First-principles data

compound	space group	theory	result
cadmium tin oxide CdSnO2	#11	PBE+D3(BJ)	cell volume (Z = 2) 137.5 Å³
GdZnSi	I-4m2	DFT-r2SCAN	cell volume 239.6 Å³; number of atoms in the cell 12; volume per atom 19.97 Å³
rock-salt KCl	Fm-3m	DFT-PBEsol	cell volume 243.8 Å³; number of formula units Z 4
Ca3Ga3TaSi2O14	P321	B3LYP	cell volume 292.8 Å³; number of formula units Z 1